Compound  Symmetry  System  Method  Remark  Formation energy from the elements [eV/atom]
Mg3Pd4Ga7  C2/m  -  DFT-r2SCAN  -  -0.45
In2SbTe  P4/mmm  -  r²SCAN+rVV10  -  -0.25
Bi2Se2ICl  P3m1  superlattice, 1/1 stacking  HSE06+D3(BJ)  -  -0.66
Ac(SH)S  P21/c  -  r²SCAN+rVV10  -  -1.57
Pd2AuIn2  P4/mbm  -  DFT-r2SCAN  -  -0.44
NdRhIn  P-62m  -  DFT-r2SCAN  -  -0.80
Pd5Al  P4/mmm  -  LAK  -  -0.37
Ti3MoSi2  P-3m1  -  SCAN+rVV10  doubtful: it includes the strain energy of another functional's geometry  -0.59